## DyTmO2(CN2) [P3m1]
r²SCAN results
remark: 4f levels left out
energy above the convex hull: 2 meV/atom
density: 7.08 g/cm3

## In2TeSe4 [I4/m, No. 87], Sb at the Te position
r²SCAN+rVV10 with HSE06 band edges results
(0/+) level relative to the valence band maximum: 1.06 eV
(0/+) level's depth below the conduction band minimum: 0.99 eV
(-/0) level relative to the valence band maximum: 1.71 eV
(-/0) level's depth below the conduction band minimum: 0.34 eV

## Mg2NbBO6 [Pnma, No. 62]
r²SCAN results
energy above the convex hull: 1 meV/atom
E_coh per atom: 6.25 eV per atom
density: 4.16 g/cm3

## Li8PbO6 [R-3, No. 148]
r²SCAN results
static dielectric constant: 12.0

## SrCrAsO6 [P312, No. 149], T/K = 600
r²SCAN+U results
lattice contribution to the thermal conductivity: 2.6 W m-1 K-1
isotopically pure κ_ph: 2.6 W m-1 K-1
phonon thermal conductivity for a grain size of 100 nm: 2.3 W m-1 K-1
thermal diffusivity due to phonons: 0.87 mm²/s
ρc_v: 3.01 MJ/(m³ K)
anharmonic phonon line width in % of frequency (heat-capacity-weighted average): 6.5

## NiGa2GeO6 [C2/c, No. 15]
r²SCAN+U results
V/N: 10.4 Å³ per atom

## Ti3InN [C2/m, No. 12]
r²SCAN results
In-site V_zz: 9.29 ×10²¹ V/m²
electric field gradient asymmetry η at the indium nucleus: 0.83
In quadrupolar coupling constant C_Q (absolute value): 173 MHz
highest NQR transition frequency for In: 27.3 MHz
N-site V_zz: 0.31 ×10²¹ V/m²
electric field gradient asymmetry η at the nitrogen nucleus: 0.64

## HfPd2Zn [Pmmn, No. 59]
r²SCAN results
DOS(E_F) (with SOC): 0.46 per eV per atom